DFT results

orthorhombic cadmium sulfate (CdSO4) (space group Cmcm), (110) face, O termination above S and 2 O
functional: r2SCAN
O surface-atom displacement along the outward normal, referenced to the slab center: -0.18 angstrom

CdIn$_{2}$GeAs$_{4}$(1 0 1) (space group I$\bar{4}$2m), a half layer of Cd termination above As
functional: r2SCAN+rVV10
Cd surface-atom displacement along the outward normal, referenced to the slab center: -0.93 angstrom

BaHf(PO4)2 (space group C2/m), (101) surface, ending in O over O and 2 O
functional: r2SCAN
O surface-atom displacement along the outward normal, referenced to the slab center: -0.30 angstrom

Nb$_{5}$Si$_{3}$(10$\bar{1}$0) (space group P6$_{3}$/mcm), Si termination above Nb
functional: r2SCAN
Si surface-atom displacement along the outward normal, referenced to the slab center: -0.02 angstrom

V$_{3}$AsTe$_{3}$(11$\bar{2}$0) (space group P6$_{3}$/m), Te termination above Te, VTe and V
functional: r2SCAN
Te surface-atom displacement along the outward normal, referenced to the slab center: -0.22 angstrom

NaMoSbO$_{5}$(1 0 0) (space group P2$_{1}$/c), O termination above Na
functional: r2SCAN
O surface-atom displacement along the outward normal, referenced to the slab center: -0.18 angstrom

ScPtBi(1 0 0) (space group F$\bar{4}$3m), a half layer of Pt termination above ScBi
functional: r2SCAN
Pt surface-atom displacement along the outward normal, referenced to the slab center: -0.48 angstrom